formula & symmetry & observed & theory & result \\
\hline
ZnFeSiO$_{4}$·H$_{2}$O & Cc & - & r²SCAN+U & hole eff. mass (c direction) 7.2 mₑ \\
CoCl2·6H2O & C2/m & - & r²SCAN+U+rVV10 & b-axis hole mass m$_{h}$,b 9.6 mₑ; valence-band hole effective mass at an angle of 13° to the reciprocal axis a* 48 mₑ \\
KNaAgCl$_{3}$ & P2$_{1}$/m & - & r²SCAN+rVV10 & b-axis hole mass m$_{h}$,b 1.3 mₑ; hole eff. mass (2° from a) 48 mₑ \\
FrCl$_{4}$ & P1 & - & r²SCAN+rVV10 & effective hole mass m$_{h}$ parallel to [110] 0.40 mₑ \\
Na$_{3}$Sr$_{2}$PaS$_{6}$ & C2/m & - & r²SCAN+rVV10 & valence-band hole effective mass at an angle of 2° to the reciprocal axis a* 1.5 mₑ; b-axis hole mass m$_{h}$,b 1.8 mₑ; m* of holes at 2° from the c-axis 2.4 mₑ \\
KLiMnS2 & I-4m2 & - & DFT-r2SCAN & effective mass of holes in the a–b plane 1.4 mₑ; hole eff. mass (c direction) 0.85 mₑ \\
Mo(S2O5)(SO4) & Cc & - & r²SCAN+U & hole mass along the a-axis 5.7 mₑ; b-axis hole mass m$_{h}$,b 12 mₑ; effective mass of holes along c* 36 mₑ \\
ZnSnAs2 & P-4m2 & ZnSnAs2 (I-42d): hole mass 0.5 m_e (preliminary value) & r²SCAN+rVV10 & effective mass of holes in the a–b plane 0.28 mₑ; hole eff. mass (c direction) 0.35 mₑ \\